With r2SCAN+rVV10, we obtain for C12H12CuN8 (P-1, No. 2) a net magnetization of 0.0 μB per atom.
With r2SCAN+SOC, we obtain for C7H7LaN2O8 (P-1) a spin-orbit-induced spin splitting in the valence band of 0.00 meV, a linear spin-splitting coefficient for holes of 0.00 eV Å, a spin-orbit-induced spin splitting in the conduction band of 0.00 meV and a spin-splitting strength α in the conduction band of 0.00 eV Å.
Calculations on Ta10Ga6B (P-31m) with DFT-r2SCAN yield a DOS at the Fermi level (SOC included) of 0.53 per eV per atom.
Calculations on tetradymite Bi2Te2S with r2SCAN+rVV10 yield a phonon free energy at 50 K of 17 meV atom⁻¹, a phonon free energy at 100 K of 9 meV atom⁻¹, a phonon free energy at 200 K of -22 meV atom⁻¹, a phonon free energy at 298 K of -65 meV atom⁻¹, a phonon free energy at 600 K of -240 meV atom⁻¹ and a phonon free energy at 1000 K of -533 meV atom⁻¹.